First-principles data

| crystal | symmetry | functional | remark | result |
|---|---|---|---|---|
| tetragonal BaMgO2 | #122 | HSEsol | - | cell volume (Z = 4) 252.3 Å³; volume per atom 15.77 Å³ |
| orthorhombic F7Na2Os | #62 | r2SCAN | - | cell volume 664.8 Å³; number of formula units Z 4 |
| orthorhombic O2Zr | #62 | rigid-ion Morse (force field) | doubtful: it relaxed to a cell whose proportions differ from the given one's by over 8% | cell volume 132.1 Å³; number of formula units Z 4; volume per atom 11.01 Å³ |
| Mg2Cd2TeSe3 | P1 | PET-OMAD-S (machine-learned potential) | - | cell volume (8 atoms) 229.3 Å³ |
| tetragonal Cu2STe | #115 | r2SCAN+rVV10 | - | cell volume 81.44 Å³; number of formula units Z 1 |
| TaNbC2 | P-6m2 | PET-MAD-S 1.6 (machine-learned potential) | - | cell volume (4 atoms) 46.63 Å³ |
| tetragonal Rh4Ru3 | #139 | r2SCAN | - | cell volume 190.8 Å³; number of formula units Z 2; volume per atom 13.63 Å³ |
| Ti6CuGa2 | P-62m | r2SCAN | - | cell volume 144.6 Å³; number of formula units Z 1 |
| rock salt CV | - | GFN1-xTB (tight binding) | - | cell volume (8 atoms) 70.35 Å³ |
| orthorhombic Si4TaTi | #38 | PET-OMat-S (machine-learned potential) | - | cell volume (12 atoms) 176.3 Å³ |
| monoclinic SSe5W3 | #8 | GFN1-xTB (tight binding) | doubtful: it relaxed to a cell whose proportions differ from the given one's by over 8% | cell volume (Z = 2) 331.5 Å³ |
| AuCd2InSe4 | I-42m | PBEsol | - | cell volume (Z = 2) 443.1 Å³ |